Task: estimate the r2SCAN result for scandium carbodiimide in R3̄c (for T = 300 K).
Answer: upper cut-off frequency enclosing 50% of the integrated spectral thermal conductivity κ(ω) for 100 nm grains 92 1/cm

Q: What does r2SCAN give for Li₄CuWO₆ in C2?
A: The hole effective mass along the b axis is 10 m_e and the hole effective mass mh* at 6° from [100] is 17 m_e.

Task: estimate the r2SCAN result for MnRhTiS₄ in Cm.
Answer: principal component of the electric field gradient at the manganese site -1.87 ×10²¹ V/m², EFG asymmetry (Mn) 0.17, magnitude of the Mn quadrupole coupling constant 14.9 MHz, highest Mn NQR frequency 4.44 MHz, principal component of the electric field gradient at the rhodium site 0.93 ×10²¹ V/m² and EFG asymmetry (Rh) 0.80

Q: What does HSE06 give for Zr3PtNiAgAl3 in P-62m?
A: The calculated band-gap energy is 0.00 eV.

Task: estimate the r2SCAN result for Zr4Rh7Si6 in Im-3m.
Answer: Zr-4d N(EF) per eV per Zr atom 0.47, Rh-4d N(EF) per eV per Rh atom 0.37 and Si-3p N(EF) per eV per Si atom 0.10

Task: estimate the r2SCAN result for ScHfSi2 in Amm2.
Answer: magnitude of the Hf quadrupole coupling constant 265 MHz and highest Hf NQR frequency 54.4 MHz

Task: estimate the SCAN+rVV10 result for KRbRuO₂Cl₄ in I4̄m2.
Answer: calculated Eg^dir 1.727 eV

Q: What does DD-RSH-CAM give for interstitial N in La₄N₂Se₃ in C2/c (remark: further charges may be stable)?
A: The (3+/+) charge transition level above the VBM is 1.22 eV, the (3+/+) charge transition level below the CBM is 1.38 eV, the (+/0) charge transition level above the VBM is 1.65 eV, the (+/0) charge transition level below the CBM is 0.95 eV, the (0/−) charge transition level above the VBM is 1.77 eV and the (0/−) charge transition level below the CBM is 0.83 eV.

Task: estimate the r²SCAN+rVV10 result for Na₃ScSb₂Se₆ in C2/m.
Answer: V/N 24.5 Å³ per atom

Q: What does r2SCAN give for La2NiSi3 in P6/mmm?
A: The La-5d N(EF) per eV per La atom is 0.79, the La-4f N(EF) per eV per La atom is 0.078, the Ni-3d N(EF) per eV per Ni atom is 0.50 and the Si-3p N(EF) per eV per Si atom is 0.26.

Q: What does r2SCAN give for InGaAs2 in P4/mmm?
A: The V/N is 21.1 Å³ per atom.

Q: What does r²SCAN+rVV10 give for amorphous Si68H20N12 at 2.154 g/cm³ (remark: a learned potential made the glass; this method failed its lab check; its conductivities tend to be low)?
A: The Allen–Feldman thermal conductivity κAF at T = 100 K is 0.356 W/(m K), the Allen–Feldman thermal conductivity κAF at T = 150 K is 0.471 W/(m K), the Allen–Feldman thermal conductivity κAF at T = 200 K is 0.540 W/(m K), the Allen–Feldman thermal conductivity κAF at T = 250 K is 0.582 W/(m K), the Allen–Feldman thermal conductivity κAF at T = 400 K is 0.640 W/(m K) and the Allen–Feldman thermal conductivity κAF at T = 500 K is 0.656 W/(m K).

Q: What does r2SCAN give for MgAu₂ZnGa in P3m1?
A: The DOS at EF is 0.22 per eV per atom.

Task: estimate the r2SCAN result for GaAsO₃ in Cm.
Answer: principal component of the electric field gradient at the gallium site 6.65 ×10²¹ V/m², EFG asymmetry (Ga) 0.07, magnitude of the Ga quadrupole coupling constant 27.5 MHz, highest Ga NQR frequency 13.8 MHz, principal component of the electric field gradient at the arsenic site -28.6 ×10²¹ V/m² and EFG asymmetry (As) 0.07

Task: estimate the r2SCAN result for LaScPt₂ in Amm2.
Answer: reflectance at 450 nm 43 %, reflectance at 550 nm 47 %, reflectance at 633 nm 45 % and reflectance at 650 nm 45 %

Task: estimate the r2SCAN result for BaCuF₅ in C2/m.
Answer: C44 55.8 GPa, C55 28.5 GPa, C66 23.0 GPa, C15 13.9 GPa, C25 -8.7 GPa and C35 -15.0 GPa

Task: estimate the PBEsol result for BeCdZn₃Se₅ in Imm2 (remark: without LO-TO splitting).
Answer: highest-frequency Γ mode without LO–TO splitting 493 1/cm

Task: estimate the r2SCAN result for Fe2AlO4 spinel in Fd-3m.
Answer: average screening contribution to the O 1s shift 0.90 eV

Task: estimate the r2SCAN result for the (30-31) surface of SrPd5 in P6/mmm.
Answer: γ_surf 1.37 J/m²

Task: estimate the r2SCAN result for Y2ZnRuO6 in P21/m.
Answer: heat of formation -2.60 eV per atom

Q: What does r²SCAN+rVV10 give for Rb₄In₂S₅ in P1̄?
A: The C11 is 28.1 GPa, the C12 is 16.2 GPa, the C13 is 15.4 GPa, the C22 is 38.3 GPa, the C23 is 14.3 GPa and the C33 is 43.2 GPa.

Task: estimate the PBEsol result for Nb₄Cu in Fmmm.
Answer: V/N 16.4 Å³ per atom

Task: estimate the r²SCAN+rVV10 result for Hg3NbF6 in P-31m.
Answer: DOS at EF 0.082 per eV per atom

Q: What does HSEsol give for 2D layered perovskite caesium antimony iodide?
A: The calculated min. direct gap is 1.84 eV.